Computed values

| formula | space group | method | result |
|---|---|---|---|
| cubic PbTiO3 | Pm-3m | PBEsol+U | cell volume 61.12 Å³; number of atoms in the cell 5 |
| tetragonal GaAl2N3 | I-4m2 | SevenNet-l3i5 (machine-learned potential) | conventional cell volume 131.8 Å³; number of atoms in the cell 12; volume per atom 10.98 Å³ |